## Ag5Al (Cm)
r²SCAN results
mean interband ε″ (800–2500 nm): 52

## AlIrO<sub>6</sub>Y (No. 163), at T = 300 K
r²SCAN results
κ<sub>L</sub> along a: 9.5 W/mK
lattice contribution to the b-axis thermal conductivity: 9.5 W/mK
lattice part of the thermal conductivity along c: 7.3 W/mK